Simulation summary

PET-MAD-S 1.6 (machine-learned potential) predicts that HfSi₈Ti₂Zr (Cm, No. 8) has a cell volume V (24 atoms) of 366.5 Å³.
r2SCAN meta-GGA predicts that Al₃MoTi₂ (Cmmm, No. 65) has a cell volume V (12 atoms) of 187.1 Å³ and a volume per atom of 15.60 Å³.
DFT (PBEsol) predicts that CSc₂Sn₂Y₂ (I4/mmm, No. 139) has a cell volume V of 312.6 Å³ and a number of formula units Z of 2.
DFT-LDA gives MoSeTe (P3̄m1, No. 164) a cell volume V (Z = 2) of 128.8 Å³ and a volume per atom of 21.47 Å³.